Q: What does r²SCAN give for NbNi [P4/mmm]?
A: The lowest Γ-point phonon frequency excluding acoustic modes (imaginary reported as negative) is 183.9 1/cm.

Q: What does r²SCAN give for monoclinic tantalum tungsten oxide (TaWO5) [#15]?
A: The average DOS within approximately ±0.4 eV of the Fermi level is 0.299 states/eV per atom.

Q: What does r2SCAN+rVV10 give for amorphous Se-In-Sn (14 at.% In and 8 at.% Sn, balance Se) (remark: a learned potential made the glass; this method failed its lab check; its conductivities tend to be low)?
A: The AF thermal conductivity at 100 K is 0.139 W/(m·K), the AF thermal conductivity at 150 K is 0.147 W/(m·K), the AF thermal conductivity at 200 K is 0.150 W/(m·K), the AF thermal conductivity at 250 K is 0.151 W/(m·K), the AF thermal conductivity at 400 K is 0.153 W/(m·K) and the AF thermal conductivity at 500 K is 0.154 W/(m·K).

Task: estimate the r²SCAN result for tetragonal MgPdAu2 intermetallic [#119].
Answer: Pd 4d electron count per atom (filled states) 9.6, occupied Pd 4d band center relative to the Fermi level -2.58 eV, Au 5d electron count per atom (filled states) 9.8 and occupied Au 5d band center relative to the Fermi level -4.68 eV

Task: estimate the r²SCAN result for hexagonal yttrium gold germanide (YAuGe) [#186].
Answer: formation energy per atom -0.9 eV/atom

Task: estimate the r2SCAN+rVV10 result for hexagonal Ca3SbBO3 [#194].
Answer: formation energy per atom -2.6 eV/atom

Q: What does r2SCAN+rVV10 with HSE06 band edges give for a CaMg2Sb2(0001)/TmN(100) junction (remark: 4f levels left out)?
A: The valence band offset Ev(film) − Ev(substrate) is 0.785 eV and the conduction band offset Ec(film) − Ec(substrate) is 1.02 eV.

Q: What does HSE06+SOC give for holes in orthorhombic tungsten aluminum boride [#63]?
A: The absolute Seebeck coefficient S(T = 900 K) at doping level N = 1e+18 cm⁻³ is -26 μV/K, the absolute Seebeck coefficient S(T = 900 K) at doping level N = 1e+19 cm⁻³ is -26 μV/K, the absolute Seebeck coefficient S(T = 900 K) at doping level N = 1e+20 cm⁻³ is -25 μV/K and the absolute Seebeck coefficient S(T = 900 K) at doping level N = 1e+21 cm⁻³ is -13 μV/K.

Task: estimate the r²SCAN result for NiPd3Sb2 [Ibam].
Answer: DOS(EF) 0.66 per eV per atom

Q: What does r²SCAN give for Cu4AuGe [Imma]?
A: The unscreened free-electron (Drude) plasma energy is 6.89 eV, the lowest principal unscreened plasma frequency is 6.30 eV, the lowest plasmon energy ħω_pl is 13.44 eV, the plasmonic FOM (−Re ε/Im ε) at 633 nm is 1.0, the absorptance averaged over the solar spectrum in the opaque limit is 26 % and the daylight transmission at 10 nm thickness is 29 %.

Q: What does r2SCAN+rVV10 give for hexagonal KCdSeF [#186]?
A: The n-type DOS effective mass is 0.26 mₑ, the effective density of states in the conduction band at 300 K is 3.3e+18 cm⁻³, the energy separation between the two lowest conduction bands is 0.39 eV, the effective mass of holes is 0.84 mₑ, the density of states effective mass of holes is 2.9 mₑ and the NV (300 K) is 1.2e+20 cm⁻³.

Q: What does PBEsol give for tetragonal SrCoZn6 intermetallic [#123]?
A: The lowest Γ-point phonon frequency excluding acoustic modes (imaginary reported as negative) is 42.40 1/cm.